First-principles data

Within r2SCAN, iron nickel boride (FeNi7B4) [Cmm2] is found to have a conventional cell volume of 206.9 Å³ and a number of formula units Z of 2.